{"compound": "NiCo2Fe2", "space_group": "#160", "method": "AM05", "net moment [μB per atom]": 1.78}
{"compound": "CuAg2AsS4", "space_group": "C2", "method": "DFT (PBEsol)", "energy of mixing from Cu3AsS4 and Ag3AsS4 in the I-42m structure [meV/atom]": -2.663}
{"compound": "Ga7CuBa2", "space_group": "#21", "system": "tin-on-gallium substitution (Sn_Ga) (site 1 of 5), 1 in every 21 substituted", "method": "DFT (PBEsol)", "substitution energy [eV]": 0.12}
{"compound": "Mo3Ta5", "space_group": "#65", "method": "AM05", "volume [Å³ per atom]": 16.6}
{"compound": "Bi2Fe", "space_group": "#140", "system": "spiral order, spins rotating in 90° steps", "method": "DFT (PBEsol)", "calculated band gap [eV]": 0.00}
{"compound": "CrSb2S6", "space_group": "#12", "method": "r2SCAN+rVV10", "largest spin moment within a sphere [μB]": 2.64}
{"compound": "NbPdTe2", "space_group": "P21/c", "method": "rev-vdW-DF2", "density of states within about 0.4 eV of the Fermi level [states/eV per atom]": 0.494}
{"compound": "Ag2Mg2TeO6", "space_group": "C2/m", "system": "electrons", "method": "r2SCAN+SOC", "highest power factor over relaxation time (300 K) [×10¹⁰ W/(m K² s)]": 3.1, "highest power factor over relaxation time (600 K) [×10¹⁰ W/(m K² s)]": 8.6, "highest power factor over relaxation time (900 K) [×10¹⁰ W/(m K² s)]": 15}
{"compound": "Al2InRe", "space_group": "#139", "method": "HSE06 hybrid DFT", "density of states within about 0.2 eV of the Fermi level [states/eV per atom]": 0.226, "mean Fermi velocity [10⁵ m/s]": 5.159, "shear modulus (Hill average) [GPa]": 65.70, "Young's modulus (Hill average) [GPa]": 172.6, "elastic constant C11 [GPa]": 215.9, "elastic constant C12 [GPa]": 168.9}
{"compound": "FeTiO3 (iron titanium trioxide)", "space_group": "#2", "method": "derived from the RPA on the spins' coupling (on r2SCAN+U's orbitals)", "remark": "too small to rank the orders", "lead of the best antiparallel order over parallel spins by the RPA [meV per magnetic atom]": 4}
{"compound": "Zn3Ni2Si", "space_group": "#227", "method": "r2SCAN meta-GGA", "permittivity at 633 nm (ε1)": 1.4, "permittivity at 633 nm (ε2)": 28}
{"compound": "Rh3Ni3S8", "space_group": "#166", "system": "dilute Ir solute", "method": "r2SCAN meta-GGA", "remark": "it replaces Rh; with a chemical potential of -0.93 eV for the replaced atom", "heat of solution from its element [eV]": -0.63}
{"compound": "C6H4Cl2N2O", "space_group": "C2/c", "method": "r2SCAN+rVV10 shifted to the HSE06 gap", "onset of direct absorption at 1 per μm [eV]": 4.09, "calculated onset above band gap [eV]": 0.26, "onset of direct absorption at 10 per μm [eV]": 4.12, "direct absorption at 589 nm [per μm]": 0.00, "efficiency of an ideal solar cell 0.5 μm thick by direct absorption [%]": 0.0}
{"compound": "Ti3Hf2ScN6", "space_group": "#12", "method": "r2SCAN meta-GGA", "colour CIELAB (L*)": 85, "colour CIELAB (a*)": -2, "colour CIELAB (b*)": 46, "colour CIELAB (C*)": 46}
{"compound": "Pd5Rh4Ge4", "space_group": "#87", "method": "r2SCAN meta-GGA", "reflectance (450 nm) [%]": 50, "reflectance (550 nm) [%]": 53, "reflectance (633 nm) [%]": 54, "reflectance (650 nm) [%]": 54}
{"compound": "C2H4NaO6P", "space_group": "#13", "method": "r2SCAN+rVV10", "elastic constant (C46) [GPa]": -1.6}
{"compound": "film of Hf2Au on AlGaN2(10-10)", "method": "r2SCAN meta-GGA", "interface energy [J/m²]": -0.44}
{"compound": "hexagonal Ru(10-10) deposited on rhombohedral KBiS2(10-14)", "method": "r2SCAN+rVV10", "shortest distance across [Å]": 2.26}
{"compound": "CrTbB4", "space_group": "#55", "method": "r2SCAN meta-GGA", "field gradient Vzz (Cr) [×10²¹ V/m²]": 2.42, "field gradient's asymmetry (Cr)": 0.55, "quadrupole coupling size (Cr) [MHz]": 8.77, "highest NQR line (Cr) [MHz]": 4.60}
{"compound": "C16H12N2O6Zn", "space_group": "#2", "method": "r2SCAN+rVV10", "electron density of states mass [m_e]": 3.9, "effective density of conduction states at 300 K [per cm³]": 2e+20, "distance to the next conduction band [eV]": 0.06, "hole mass [m_e]": 28, "hole density of states mass [m_e]": 8.4, "effective density of valence states at 300 K [per cm³]": 6.2e+20}
{"compound": "Al4RhRu3", "space_group": "#123", "method": "r2SCAN meta-GGA", "resistivity times mean free path along worst axis [×10⁻¹⁶ Ω m²]": 15.5}
{"compound": "NiCoTiGe", "space_group": "#119", "method": "r2SCAN meta-GGA", "interband ε2 (0.5 eV)": 22, "interband ε2 (0.75 eV)": 22, "interband ε2 (1 eV)": 22, "interband ε2 (1.25 eV)": 21, "interband ε2 (1.5 eV)": 23, "interband ε2 (2 eV)": 23}
{"compound": "Pd4TiZrHfAs4", "space_group": "#6", "method": "r2SCAN meta-GGA", "nearest neighbours (Pd–As) [Å]": 2.47, "nearest neighbours (Ti–As) [Å]": 2.53, "nearest neighbours (Hf–As) [Å]": 2.74, "nearest neighbours (Zr–As) [Å]": 2.76}
{"compound": "CuCaO2", "space_group": "#11", "method": "r2SCAN meta-GGA", "mean field temperature [K]": 303, "Curie Weiss temperature [K]": -245}